First-principles data

NiTeO3 [P6322]
functional: r2SCAN+U
unit-cell volume (20 atoms): 304.0 Å³

VTiO4 [P2_1/c, no. 14]
functional: LDA
unit-cell volume (12 atoms): 117.1 Å³

ordered Ti0.2Zr0.8 [R-3m, no. 166]
functional: PBEsol
unit-cell volume (hexagonal axes, 15 atoms): 311.9 Å³
volume per atom: 20.79 Å³

Al3Cu2Pt3 [P4mm, no. 99]
functional: EAM (force field)
remark: doubtful: it relaxed to a cell whose proportions differ from the given one's by over 8%
unit-cell volume (Z = 1): 114.5 Å³

LaAlPAs [P3m1]
functional: LDA
unit-cell volume: 110.0 Å³
number of formula units Z: 1

Mo2S3Te [Imm2]
functional: LDA
unit-cell volume: 460.0 Å³
number of formula units Z: 4

Zr2C [P-31m]
functional: SevenNet-0 (machine-learned potential)
unit-cell volume: 153.1 Å³
number of atoms in the cell: 9
volume per atom: 17.02 Å³

karrooite (magnesium dititanate)
functional: r2SCAN
unit-cell volume: 362.2 Å³
number of atoms in the cell: 32
volume per atom: 11.32 Å³

zincblende beryllium telluride
functional: optB88-vdW
unit-cell volume: 182.2 Å³
number of atoms in the cell: 8

YTiTaO6 [Pc]
functional: r2SCAN
unit-cell volume: 210.8 Å³
number of atoms in the cell: 18
volume per atom: 11.71 Å³

Na4H8InBO8Cl2 [P-4m2, no. 115]
functional: HSE06
unit-cell volume (Z = 1): 285.8 Å³

Al3GaIn2As6 [P31m, no. 157]
functional: r2SCAN
unit-cell volume: 295.0 Å³
number of formula units Z: 1

CuScSe2 [C2/m, no. 12]
functional: HSE06
unit-cell volume (Z = 4): 336.9 Å³

Al2ZnAs4 [C2/c, no. 15]
functional: r2SCAN
unit-cell volume (112 atoms): 2614 Å³
volume per atom: 23.34 Å³

Sc2Bi2Se3Te3 [Cm, no. 8]
functional: MACE-MPA-0+D3(BJ) (machine-learned potential)
unit-cell volume (20 atoms): 534.4 Å³

IrPtAl2 [P4/mmm]
functional: PBE
unit-cell volume: 57.09 Å³
number of formula units Z: 1